Computed values

LiAs (P2$_1$/c, monoclinic), n-type carriers by HSE06 + SOC -> Seebeck coefficient S at T = 900 K and doping concentration 1e+18 cm⁻³ -519 μV K⁻¹, Seebeck coefficient S at T = 900 K and doping concentration 1e+19 cm⁻³ -452 μV K⁻¹, Seebeck coefficient S at T = 900 K and doping concentration 1e+20 cm⁻³ -263 μV K⁻¹, Seebeck coefficient S at T = 900 K and doping concentration 1e+21 cm⁻³ -113 μV K⁻¹
Nb$_2$Rh$_3$Ir$_3$ (Pmmm, orthorhombic) by r²SCAN -> Re ε$_r$ at 633 nm wavelength 12, imaginary part of the dielectric function at 633 nm 51
Hf$_3$TiZn$_4$ (P4/mmm, tetragonal) by r²SCAN -> orbital-resolved DOS at E$_F$ for Hf 5d (eV⁻¹ per Hf atom) 0.36, orbital-resolved DOS at E$_F$ for Ti 3d (eV⁻¹ per Ti atom) 0.46, orbital-resolved DOS at E$_F$ for Zn 3d (eV⁻¹ per Zn atom) 0.006
CuFe$_2$(PO$_4$)$_3$ (C2/c, monoclinic) by r2SCAN+U -> average Cu Bader charge 1.38 e, average Fe Bader charge 2.08 e, average P Bader charge 3.90 e, average O Bader charge -1.44 e
RaSn2O2(OH)2 (P21/m) by r2SCAN+rVV10 -> nearest-neighbour O–H distance 0.97 Å, nearest-neighbour Sn–O distance 2.05 Å, nearest-neighbour Ra–O distance 2.77 Å
Sb$_3$AsTe$_6$ (P2$_1$/m, monoclinic) by r2SCAN+rVV10 shifted to the HSE06 gap -> real part of the refractive index for E ∥ b at 589 nm 4.48, refractive index at 589 nm for light polarized at 18° to a 4.98, refractive index at 589 nm at 41° to the c axis 5.51
Al$_2$Te$_5$ (C2/m, monoclinic) by r2SCAN+rVV10 -> average on-site IFC (Al) 127 N/m, average on-site IFC (Te) 93 N/m
MoO$_3$ (Pna2$_1$, orthorhombic), Cl-for-O substitution, site 4a at 0.2 0.29 0.46, in the growth that favours it most by r2SCAN with HSE06 band edges (remark: further charges may be stable) -> formation energy with the Fermi level at midgap 0.73 eV